Simulation summary

When diamond cubic Si (Fd-3m) is calculated with PBEsol, the unit cell volume (8 atoms) is 160.3 Å³.

When MgSn2P2 (R-3m) is calculated with rev-vdW-DF2, the unit cell volume (hexagonal axes) is 342.0 Å³, the number of atoms in the cell is 15 and the volume per atom is 22.80 Å³.

When V2Nb2CN (P3m1) is calculated with OFR2, the unit cell volume is 73.09 Å³, the number of formula units Z is 1 and the volume per atom is 12.18 Å³.

We ran GFN1-xTB (tight binding) on Ga₅PAs₃Sb (R3m, no. 160) and found that its unit cell volume (hexagonal axes) is 740.2 Å³ and its number of formula units Z is 3.

When V₂CaO₆ (P-3, no. 147) is calculated with r2SCAN, the unit cell volume is 322.4 Å³ and the number of atoms in the cell is 27.

We ran MACE-MPA-0 (machine-learned potential) on Ag₂CaAs₂ (P-3m1, no. 164) (remark: doubtful: it relaxed to a cell whose proportions differ from the given one's by over 8%) and found that its unit cell volume (Z = 1) is 114.8 Å³.

We ran PBEsol on Ag2CuAl (P4mm) and found that its unit cell volume is 59.25 Å³ and its number of formula units Z is 1.

When MgPmCsTe₃ (P2₁/m, no. 11) is calculated with r2SCAN+rVV10, the unit cell volume (12 atoms) is 478.4 Å³.

We ran Stillinger-Weber (force field) on Zn6S5Se (C222) and found that its unit cell volume is 490.9 Å³, its number of formula units Z is 2 and its volume per atom is 20.46 Å³.

We ran r2SCAN+rVV10 on CoK₂O₃ (Cm, no. 8) and found that its unit cell volume is 419.3 Å³, its number of atoms in the cell is 24 and its volume per atom is 17.47 Å³.

We ran r2SCAN+rVV10 on ReHfRbN₄ (R-3m, no. 166) and found that its unit cell volume (hexagonal axes) is 869.0 Å³, its number of formula units Z is 6 and its volume per atom is 20.69 Å³.

When Cd3Zn2Te5 (Imm2) is calculated with LDA, the unit cell volume is 618.1 Å³ and the number of atoms in the cell is 20.